Computed values

1. LiLa2TaO6 (R-3, rhombohedral): HSE cell volume (hexagonal axes) 380.1 Å³, number of formula units Z 3
2. In2Ga2PAsSb2 (Amm2, orthorhombic): GGA-PBEsol unit-cell volume 441.8 Å³, number of formula units Z 2, volume per atom 27.61 Å³
3. Be2Zn3S4Se (I-4m2, tetragonal): r²SCAN unit cell volume (Z = 2) 360.3 Å³, volume per atom 18.01 Å³
4. Ti3Cu4SiGe (P-62c, hexagonal): PET-OMAD-S (machine-learned potential) cell volume 243.5 Å³, number of formula units Z 2, volume per atom 13.53 Å³
5. Ca3Rh4Sn4 (I-43m, cubic): r²SCAN unit cell volume (22 atoms) 508.9 Å³
6. Sr2Cd15Sn2 (R-3m, rhombohedral): r²SCAN volume of the conventional unit cell (hexagonal axes) 1368 Å³, number of formula units Z 3, volume per atom 24.00 Å³
7. RuSi (Fm-3m, cubic): PET-OMat-S (machine-learned potential) unit cell volume 116.8 Å³, number of atoms in the cell 8
8. Al3Sb2Bi (I-4m2): GGA-PBE cell volume 374.5 Å³, number of formula units Z 2
9. LiSr2NF2 (Immm, orthorhombic): r²SCAN cell volume 209.8 Å³, number of atoms in the cell 12, volume per atom 17.48 Å³
10. HgCdSTe (P-4m2, tetragonal): PBE+D3(BJ) unit cell volume 242.1 Å³, number of formula units Z 2
11. GdAlO3 (Imma): r²SCAN cell volume (Z = 4) 206.0 Å³, volume per atom 10.30 Å³
12. HfTaN (P3m1, trigonal): GGA-PBEsol unit cell volume 42.20 Å³, number of formula units Z 1
13. EuCd2P2 (P-3m1, trigonal): optB86b-vdW unit cell volume (Z = 1) 113.1 Å³
14. CaPtZnAl2 (I4mm): r²SCAN+D3(BJ)-ATM conventional cell volume (10 atoms) 187.9 Å³
15. WC (P4/nmm, tetragonal): r²SCAN conventional cell volume (4 atoms) 41.93 Å³, volume per atom 10.48 Å³
16. BiRuI (P21/m, monoclinic): r²SCAN unit cell volume 167.1 Å³, number of formula units Z 2, volume per atom 27.85 Å³
17. BaWFeP2 (I-4m2, tetragonal): GGA-PBEsol unit cell volume 191.7 Å³, number of atoms in the cell 10
18. Ag2GeTeS2 (Cc, monoclinic): r²SCAN unit cell volume 600.2 Å³, number of formula units Z 4, volume per atom 25.01 Å³
19. ZnMnO2 (Pca21, orthorhombic): r²SCAN+U conventional cell volume (Z = 4) 201.1 Å³, volume per atom 12.57 Å³
20. SnSiC (Cm): r²SCAN unit-cell volume (Z = 4) 201.4 Å³
21. SbAlF6 (R-3): GGA-PBEsol cell volume (hexagonal axes, 24 atoms) 343.7 Å³
22. beta-InSe (P63/mmc, hexagonal): PBE+D3(BJ) unit cell volume (Z = 4) 236.0 Å³
23. scheelite-type RbReO4: r²SCAN conventional cell volume 450.7 Å³, number of atoms in the cell 24
24. Ti2PtAu (P4/mmm, tetragonal): MACE-MPA-0 (machine-learned potential) unit cell volume (Z = 1) 64.96 Å³